Computed values

Compound	Space group	Method	Phonon-limited electrical resistivity at 300 K [μΩ·cm]	Electron mean free path due to electron-phonon scattering at 300 K [nm]
Fe₂Pt₃Al	P4/mmm, tetragonal	phonons alone in PBEsol, with the spins held in order, at 300 K	6.27	29.6